r²SCAN run on LiNi2CuB2 (space group P62) finished: density ρ = 5.96 g/cm^3, formation energy with respect to competing phases = 67 meV/atom, energy of cohesion = 4.75 eV/atom, density of states at the Fermi level = 0.28 per eV per atom
r²SCAN run on Tl₂K (space group P6/mmm) finished: density ρ = 7.26 g/cm^3, energy of cohesion = 1.82 eV/atom, density of states at the Fermi level = 0.38 per eV per atom
r²SCAN+U run on CoBa₂GeO₆ (space group C2) finished: density ρ = 6.07 g/cm^3
r²SCAN+rVV10 run on InPb₂LiS₄ (space group C2/m) finished: density ρ = 6.10 g/cm^3, formation energy with respect to competing phases = 52 meV/atom, energy of cohesion = 3.69 eV/atom